Calculated properties

compound & space group & system & method & strain-induced change in total energy [meV atom⁻¹] & mean biaxial stress (tension positive) [GPa] \\
\hline
PtCs2Cl2Br2 & Pmm2 & -2% biaxial strain in the (001) plane & DFT (r2SCAN) & 2.434 & -0.505 \\